Within r2SCAN, Pt3CuAu2 (P-3m1) is found to have a states at the Fermi level per eV per atom of its element (Pt 5d) of 0.64, a states at the Fermi level per eV per atom of its element (Cu 3d) of 0.19 and a states at the Fermi level per eV per atom of its element (Au 5d) of 0.086.
Within r2SCAN, U6Co12Ge4C (Im-3m, cubic) is found to have a states at the Fermi level per eV per atom of its element (U 6d) of 0.62, a states at the Fermi level per eV per atom of its element (U 5f) of 1.74, a states at the Fermi level per eV per atom of its element (Co 3d) of 0.60, a states at the Fermi level per eV per atom of its element (Ge 4s) of 0.026, a states at the Fermi level per eV per atom of its element (Ge 4p) of 0.38 and a states at the Fermi level per eV per atom of its element (C 2p) of 0.15.
Sc2ZrRu3 (P-3m1, trigonal) was studied in r2SCAN, where its states at the Fermi level per eV per atom of its element (Sc 3d) equals 0.39, its states at the Fermi level per eV per atom of its element (Zr 4d) equals 0.42 and its states at the Fermi level per eV per atom of its element (Ru 4d) equals 0.36.
Sr5CaAu6 (Immm, orthorhombic) was studied in r2SCAN, where its states at the Fermi level per eV per atom of its element (Sr 4d) equals 0.88, its states at the Fermi level per eV per atom of its element (Ca 3d) equals 0.60 and its states at the Fermi level per eV per atom of its element (Au 5d) equals 0.050.
Within r2SCAN, HoPd2Si2 (I4/mmm, tetragonal) is found to have a states at the Fermi level per eV per atom of its element (Ho 5d) of 0.57, a states at the Fermi level per eV per atom of its element (Pd 4d) of 0.31 and a states at the Fermi level per eV per atom of its element (Si 3p) of 0.32.
Within r2SCAN, Sc6TaO12 (R-3, rhombohedral) is found to have a states at the Fermi level per eV per atom of its element (Sc 3d) of 0.043, a states at the Fermi level per eV per atom of its element (Ta 5d) of 0.030 and a states at the Fermi level per eV per atom of its element (O 2p) of 0.64.
In7Ga5 (Pmm2, orthorhombic) was studied in r2SCAN, where its states at the Fermi level per eV per atom of its element (In 5s) equals 0.13, its states at the Fermi level per eV per atom of its element (In 5p) equals 0.27, its states at the Fermi level per eV per atom of its element (Ga 4s) equals 0.12 and its states at the Fermi level per eV per atom of its element (Ga 4p) equals 0.30.
ThTcAsN (P4/nmm, tetragonal) was studied in r2SCAN, where its states at the Fermi level per eV per atom of its element (Th 6d) equals 0.042, its states at the Fermi level per eV per atom of its element (Th 5f) equals 0.028, its states at the Fermi level per eV per atom of its element (Tc 4d) equals 0.93, its states at the Fermi level per eV per atom of its element (As 4s) equals 0.003, its states at the Fermi level per eV per atom of its element (As 4p) equals 0.095 and its states at the Fermi level per eV per atom of its element (N 2p) equals 0.021.
Within r2SCAN+rVV10, Ba2InTeSe5 (Cmc21, orthorhombic) is found to have a states at the Fermi level per eV per atom of its element (Ba 5d) of 0.021, a states at the Fermi level per eV per atom of its element (In 5s) of 0.002, a states at the Fermi level per eV per atom of its element (In 5p) of 0.005, a states at the Fermi level per eV per atom of its element (Te 5s) of 0.004, a states at the Fermi level per eV per atom of its element (Te 5p) of 0.26 and a states at the Fermi level per eV per atom of its element (Se 4p) of 0.046.
TaNb4Ni4P4 (I4/m, tetragonal) was studied in r2SCAN, where its states at the Fermi level per eV per atom of its element (Ta 5d) equals 0.35, its states at the Fermi level per eV per atom of its element (Nb 4d) equals 0.61, its states at the Fermi level per eV per atom of its element (Ni 3d) equals 0.45 and its states at the Fermi level per eV per atom of its element (P 3p) equals 0.094.
Y2CoS (Cmcm, orthorhombic) was studied in r2SCAN, where its states at the Fermi level per eV per atom of its element (Y 4d) equals 0.42, its states at the Fermi level per eV per atom of its element (Co 3d) equals 0.19 and its states at the Fermi level per eV per atom of its element (S 3p) equals 0.043.
Within r2SCAN, TiAu4Zn (C2/m, monoclinic) is found to have a states at the Fermi level per eV per atom of its element (Ti 3d) of 1.05, a states at the Fermi level per eV per atom of its element (Au 5d) of 0.059 and a states at the Fermi level per eV per atom of its element (Zn 3d) of 0.005.
Within r2SCAN, Cu2PdAlSe4 (I-42m, tetragonal) is found to have a states at the Fermi level per eV per atom of its element (Cu 3d) of 0.36, a states at the Fermi level per eV per atom of its element (Pd 4d) of 1.18, a states at the Fermi level per eV per atom of its element (Al 3p) of 0.081 and a states at the Fermi level per eV per atom of its element (Se 4p) of 0.58.
Within r2SCAN, Mg6PtSn2 (Immm, orthorhombic) is found to have a states at the Fermi level per eV per atom of its element (Pt 5d) of 0.058, a states at the Fermi level per eV per atom of its element (Sn 5s) of 0.053 and a states at the Fermi level per eV per atom of its element (Sn 5p) of 0.61.
Within r2SCAN, Ni2FeS4 (Fd-3m) is found to have a states at the Fermi level per eV per atom of its element (Ni 3d) of 0.33, a states at the Fermi level per eV per atom of its element (Fe 3d) of 0.62 and a states at the Fermi level per eV per atom of its element (S 3p) of 0.44.
Ti2C (R-3m) was studied in r2SCAN, where its states at the Fermi level per eV per atom of its element (Ti 3d) equals 0.91 and its states at the Fermi level per eV per atom of its element (C 2p) equals 0.054.